1. InTaO4 (space group Cmmm), +4.5% shear strain between [010] and [100]: BLYP E$_{strain}$ 2.321 meV per atom, shear stress 1.203 GPa